r2SCAN run on Si2BSb (I-42d) finished: volume of the conventional unit cell = 295.7 Å³, number of formula units Z = 4, volume per atom = 18.48 Å³
HSE06 run on BaRuCoAs2 (I-4m2) finished: volume of the conventional unit cell (10 atoms) = 201.9 Å³